DFT results

AlTiTaO6 (P42nm) / mBJ / mean electron mass: 2.20 m_e
hexagonal Ba2Au2SnAs (P-6m2, #187) / HSE06 / computed band gap: 0.0 eV
cubic Ca3Pd4Ge4 (I-43m, #217) / r2SCAN / states at the Fermi level per eV per atom of its element (Ca 3d): 0.38 / states at the Fermi level per eV per atom of its element (Pd 4d): 0.31 / states at the Fermi level per eV per atom of its element (Ge 4s): 0.035 / states at the Fermi level per eV per atom of its element (Ge 4p): 0.57
trigonal Ba3La2MoO9 (P-3m1, #164) / r2SCAN shifted to the HSE06 gap / refractive index at long wavelengths: 2.09 / electronic permittivity: 4.35 / refractive index at 589 nm: 2.15 / birefringence at long wavelengths: 0.017 / birefringence at 589 nm: 0.017 / Abbe number: 21
tetragonal Sr2NiRhO6 (I4/m, #87) / r2SCAN+U shifted to the HSE06 gap / refractive index at long wavelengths: 3.12 / electronic permittivity: 9.77 / refractive index at 589 nm: 3.35 / birefringence at long wavelengths: 0.023 / birefringence at 589 nm: 0.421 / onset of direct absorption at 1 per μm: 1.35 eV
orthorhombic Ba2CaWN4 (Pbca, #61) / HSE06 / computed least direct gap: 3.49 eV / computed band gap with spin-orbit coupling: 3.46 eV / computed least direct gap with spin-orbit coupling: 3.48 eV
orthorhombic Ga4PAs3 (Pmm2, #25) / r2SCAN / lowest optical phonon at the zone centre (negative if imaginary): 77.47 cm⁻¹ / mean lattice thermal conductivity at 300 K: 36.00 W/(m K) / mean lattice thermal conductivity at 300 K with a single isotope of each element: 36.76 W/(m K)
tetragonal Au5SnSi (P4/mmm, #123) / r2SCAN / energy of formation: 0.0 eV/atom